Calculated properties

BeHg3S4 (Amm2) by DFT (PBEsol) → cell volume V (Z = 2) 356.1 Å³, volume per atom 22.25 Å³
hexagonal intermetallic Hf₂TiMnAl₃ (#183) by r²SCAN+rVV10 (remark: doubtful) → volume of the conventional unit cell (7 atoms) 119.9 Å³, volume per atom 17.13 Å³
orthorhombic cobalt rhodium germanide CoRhGe (#62) by DFT (r2SCAN) → conventional cell volume 155.5 Å³, number of atoms in the cell 12
monoclinic InP₂N₃ (#8) by PET-OMAD-S (machine-learned potential) → unit cell volume (Z = 2) 172.9 Å³
tetragonal intermetallic ScHfZnSn (#99) by r²SCAN+rVV10 → unit cell volume 79.53 Å³, number of atoms in the cell 4, volume per atom 19.88 Å³
monoclinic SnSSe (#11) by PBE+D3(BJ) → unit-cell volume (Z = 2) 144.6 Å³
rhombohedral Ga₂Al₃N₃P₂ (#160) by DFT (PBEsol) → unit cell volume (hexagonal axes) 424.0 Å³, number of atoms in the cell 30
monoclinic Bi₂ScS₄Br (#12) by r²SCAN+rVV10 → unit cell volume (Z = 2) 382.7 Å³
tetragonal intermetallic Tm₂CoIn₈ (#123) by DFT (r2SCAN) → volume of the conventional unit cell (11 atoms) 246.9 Å³
orthorhombic SiO₂ (#46) by CAM-B3LYP → cell volume V 439.9 Å³, number of atoms in the cell 24
orthorhombic intermetallic La₂Pd₃Cu (#25) by DFT (r2SCAN) → cell volume V (6 atoms) 132.5 Å³, volume per atom 22.08 Å³
Hf3TeSe2S3 (Cm) by r²SCAN+rVV10 → unit cell volume 457.6 Å³, number of atoms in the cell 18
trigonal SnGeSe₃ (#162) by rev-vdW-DF2 → conventional cell volume 261.2 Å³, number of atoms in the cell 10
monoclinic cobalt bromide CoBr₂ (#12) by rev-vdW-DF2 → cell volume (6 atoms) 140.4 Å³
monoclinic Cd₅Pb₃S₇Te (#8) by DFT (r2SCAN) → volume of the unit cell 905.6 Å³, number of atoms in the cell 32
Ba2In2O5 (C2/m) by r²SCAN+D3(BJ)-ATM → cell volume V (18 atoms) 305.8 Å³